First-principles data

Task: estimate the hybrid DFT (HSE06) result for HfTiFe3Sb2 in No. 160.
Answer: conventional cell volume (hexagonal axes) 316.4 Å³, number of formula units Z 3 and volume per atom 15.06 Å³